r2SCAN predicts that IrYCa$_4$ (space group I4/m, No. 87) has a crystallographic density D$_x$ of 3.41 g/cm^3, an E$_{hull}$ (compound itself excluded from the hull) of 40 meV/atom, an atomisation energy per atom of 3.54 eV atom⁻¹ and an electronic DOS g(E$_F$) of 0.63 per eV per atom.
r²SCAN+rVV10 with HSE06 band edges gives GdAlO$_3$(100) [Pnma] grown on HfO$_2$(110) [Fm-3m] (remark: 4f levels left out) a band offset VBM(GdAlO$_3$) − VBM(HfO$_2$) of -1.66 eV and a band offset CBM(GdAlO$_3$) − CBM(HfO$_2$) of -0.252 eV.
r2SCAN predicts that ordered BeSn$_{0.5}$Si$_{0.5}$P$_2$(110) surface (space group I-4, No. 82) (BeSnP$_2$-terminated, with P beneath and, on the other side, P-terminated, with BeSi beneath) has an average surface energy of 1.08 J m-2, an energy separation of unfilled surface states below the conduction-band bottom of 0.51 eV and an average isotropic surface stress (positive = tensile) of 0.5 N/m.
PBEsol gives Be$_2$CdSeS$_2$ (space group Cc, No. 9) a CdBe$_2$S$_3$–CdBe$_2$Se$_3$ mixing energy (Cc endmembers as reference) of 15.61 meV/atom.
HSE06+D3 gives C38H22 (space group P21/c) a theoretical smallest direct gap of 2.024 eV.
r²SCAN+rVV10 predicts that Y$_2$GeTe$_4$ (space group C2/m, No. 12) (T = 300 K) has a grain-interior phonon thermal conductivity parallel to a at 100 nm grain size of 0.65 W/(m·K), a single-grain lattice thermal conductivity κ$_l$ (b axis, 100 nm grain) of 0.84 W/(m·K) and a lattice thermal conductivity κ$_L$ of an individual 100 nm crystallite along the c axis of 0.61 W/(m·K).
SevenNet-l3i5 (machine-learned potential) gives aluminum replacing zinc (AlZn) in SnInZn (space group F-43m, No. 216) (1 out of 8) a ΔE$_{sub}$ of 0.05 eV.
r2SCAN predicts that Sc2RuZn4 (space group P4/nmm) has an unsigned quadrupole coupling constant (QCC) of Zn of 12.7 MHz and a highest pure quadrupole resonance frequency of zinc of 3.53 MHz.